At the HSE06 level, NiO2 (space group Pnnm) shows a computed band gap of 0.58 eV.